Simulation summary

MnAu9Pt2 (P4/mmm) / OFR2 (remark: another spin order may be lower) / total spin moment 4.58 μB per formula unit
ilmenite NaSbO3 (R-3) / r²SCAN / total spin moment 0.00 μB per formula unit
rhombohedral strontium cobalt silicide SrCo2Si (R-3m) / r²SCAN / total spin moment 0.00 μB per formula unit
Sr3In2O5F2 (I4/mmm) / r²SCAN / total spin moment 0.00 μB per formula unit
tetragonal Si2B (I41/amd) / r²SCAN / total spin moment 0.00 μB per formula unit
orthorhombic sodium zirconium platinum antimonide NaZr2Pt3Sb3 (Imm2) / r2SCAN+rVV10 / total spin moment 0.00 μB per formula unit
cubic Fe-W compound Fe3W (Pm-3m) / WC (remark: another spin order may be lower) / total spin moment 1.73 μB per formula unit
cubic Fe-Pd-Be compound FePd7Be8 (I4132) / r²SCAN (remark: the magnetic order is undecided) / total spin moment 0.00 μB per formula unit
rhombohedral rubidium cerium telluride RbCeTe2 (R-3m) / GGA-PBEsol (remark: other calculations of this phase find no net moment) / total spin moment 1.0 μB per formula unit
trigonal potassium nickel telluride KNi2Te3 (P-3m1) / r²SCAN / total spin moment 0.00 μB per formula unit
LiCuGa (P63/mmc) / GGA-PBEsol / total spin moment 0.00 μB per formula unit
orthorhombic calcium cadmium oxide Ca3CdO4 (Cmmm) / r²SCAN / total spin moment 0.00 μB per formula unit
tetragonal Ti-Rh-Co compound Ti3RhCo2 (P4/mmm) / HSE / total spin moment 2.48 μB per formula unit
hexagonal manganese nickel germanide MnNiGe (P63/mmc) / r²SCAN (remark: other calculations of this phase find no net moment) / total spin moment 3.88 μB per formula unit
KAuCl4 (I4/mcm) / GGA-PBE / total spin moment 0.00 μB per formula unit
Fe2PtSn (I4/mmm) / r²SCAN / total spin moment 0.00 μB per formula unit
monoclinic NaNbO2(OH)2 (Pc) / r²SCAN / total spin moment 0.00 μB per formula unit
orthorhombic lanthanum silver iron oxide La4AgFeO8 (Cmmm) / r²SCAN / total spin moment 0.00 μB per formula unit
cubic cesium barium magnesium chloride Cs2BaMgCl6 (Fm-3m) / r2SCAN+rVV10 / total spin moment 0.00 μB per formula unit
tetragonal Y-Pt compound YPt8 (I4/mmm) / r²SCAN / total spin moment 0.00 μB per formula unit
rhombohedral barium rhodium iron oxide Ba3RhFeO6 (R-3c) / r²SCAN (remark: other calculations of this phase find no net moment) / total spin moment 5.00 μB per formula unit
rhombohedral Gd-Ag-Zn-In compound Gd4Ag15ZnIn4 (R3m) / r²SCAN (remark: the magnetic order is undecided) / total spin moment 28.86 μB per formula unit
monoclinic barium lanthanum neptunium oxide Ba2LaNpO6 (P21/c) / r²SCAN / total spin moment 0.00 μB per formula unit
tetragonal magnesium mercury fluoride Mg2HgF6 (P42/mnm) / r²SCAN / total spin moment 0.00 μB per formula unit